DFT results

monoclinic Hf2Zr2TiWN6 [#5] by DFT (PBE) → cell volume (Z = 2) 270.4 Å³
monoclinic KHSe [#11] by hybrid DFT (HSE06) (remark: doubtful: it relaxed to a cell whose proportions differ from the given one's by over 8%) → cell volume (Z = 2) 159.0 Å³
orthorhombic rubidium tin chloride (RbSnCl3) [#33] by r2SCAN+rVV10 → cell volume (20 atoms) 651.6 Å³
Sn2Zn2SeTe3 [Cmmm] by DFT (r2SCAN) → cell volume 427.4 Å³, number of formula units Z 2, volume per atom 26.71 Å³
monoclinic HF3 [#11] by r2SCAN+D3(BJ) (remark: doubtful: it relaxed to a cell whose proportions differ from the given one's by over 8%) → cell volume 87.74 Å³, number of formula units Z 2, volume per atom 10.97 Å³
rhombohedral TlGeI3 [#148] by HISS → cell volume (hexagonal axes, 30 atoms) 1352 Å³, volume per atom 45.07 Å³
Li4InGe [P-6m2] by PET-MAD-S 1.6 (machine-learned potential) → cell volume 102.2 Å³, number of atoms in the cell 6
MgO [F-43m] by MACE-MPA-0+D3(BJ) (machine-learned potential) → cell volume (Z = 4) 95.04 Å³
orthorhombic intermetallic Ti2MnVPt4 [#65] by DFT (PBEsol) (remark: doubtful) → cell volume 229.2 Å³, number of atoms in the cell 16
monoclinic Tl2SiS3 [#12] by hybrid DFT (HSE06) → cell volume (Z = 4) 679.7 Å³
tetragonal intermetallic YAu2In [#139] by HISS → cell volume (Z = 2) 167.4 Å³
hexagonal LaSF [#194] by DFT (r2SCAN) → cell volume 117.8 Å³, number of formula units Z 2
orthorhombic intermetallic CaRhIr [#74] by DFT (r2SCAN) → cell volume (12 atoms) 212.2 Å³
hexagonal lithium barium antimonide (LiBaSb) [#194] by r2SCAN+rVV10 → cell volume (6 atoms) 189.7 Å³, volume per atom 31.62 Å³
InGaO3 [R3c] by PET-OMat-S (machine-learned potential) → cell volume (hexagonal axes) 345.6 Å³, number of atoms in the cell 30, volume per atom 11.52 Å³
rhombohedral ZnAlPSe [#160] by r2SCAN+rVV10 → cell volume (hexagonal axes, 12 atoms) 255.6 Å³, volume per atom 21.30 Å³